PBE gives ZrTaAlC (P-3m1, No. 164) a volume of the unit cell (8 atoms) of 126.6 Å³.
B3LYP predicts that MgZn15Be16Se32 (I-4, No. 82) has a volume of the conventional unit cell (128 atoms) of 2648 Å³ and a volume per atom of 20.69 Å³.
PET-OMat-S (machine-learned potential) gives PdNi2Cd (P4/mmm) a unit cell volume of 56.58 Å³ and a number of atoms in the cell of 4.
r2SCAN gives hexagonal CsCdBr3 a unit cell volume of 352.3 Å³ and a number of atoms in the cell of 10.
PET-OMat-S (machine-learned potential) gives LaLu2NiAl3Ge2 (Amm2, No. 38) a cell volume V (18 atoms) of 355.2 Å³ and a volume per atom of 19.74 Å³.
PET-OMAD-S+D3(BJ) (machine-learned potential) gives Cd2As3I (C2/c, No. 15) a volume of the conventional unit cell (24 atoms) of 595.6 Å³.
PET-MAD-S 1.6 (machine-learned potential) gives AuSb (I4/mmm, No. 139) a volume of the unit cell (8 atoms) of 187.9 Å³.
r2SCAN predicts that Ca2Sn3GeP4 (C2/m, No. 12) has a volume of the unit cell of 952.0 Å³, a number of formula units Z of 4 and a volume per atom of 23.80 Å³.